1. SiGe(110)/Pt₅Ga₃ interface: r2SCAN with HSE06 band edges (remark: this method failed its lab check) electron barrier 0.88 eV, hole barrier 0.16 eV
2. NiGe(101)/TaRuSb(110) stack: r2SCAN+rVV10 with HSE06 band edges (remark: this method failed a lab check: a barrier's change between two metals on one substrate) electron barrier 0.52 eV, hole barrier 0.72 eV
3. Au(111)/Bi₂Ti₄O₁₁(201) stack: r2SCAN+rVV10 with HSE06 band edges (remark: this method failed a lab check: a barrier's change between two metals on one substrate) electron barrier 0.55 eV, hole barrier 3.01 eV
4. AuSn(101̄0)/SiSe₂(010) stack, fit 3: r2SCAN+rVV10 with HSE06 band edges (remark: this method failed a lab check: a barrier's change between two metals on one substrate) electron barrier 0.481 eV, hole barrier 2.18 eV
5. P-3m1 Sc2C(0001) on I-42d SiO2(101): r2SCAN+rVV10 with HSE06 band edges (remark: this method failed a lab check: a barrier's change between two metals on one substrate) electron barrier 2.37 eV, hole barrier 5.46 eV
6. ScIr2 on 6H-SiC(0001): r2SCAN with HSE06 band edges (remark: this method failed its lab check) electron barrier 1.18 eV, hole barrier 1.73 eV
7. TaC(100)/HfSe₂(0001) stack: r2SCAN+rVV10 with HSE06 band edges (remark: this method failed a lab check: a barrier's change between two metals on one substrate) electron barrier 0.168 eV, hole barrier 0.831 eV
8. body-centered cubic W(110)/In₂Se₃(101̄0) stack: r2SCAN+rVV10 with HSE06 band edges (remark: this method failed a lab check: a barrier's change between two metals on one substrate) electron barrier 0.15 eV, hole barrier 1.72 eV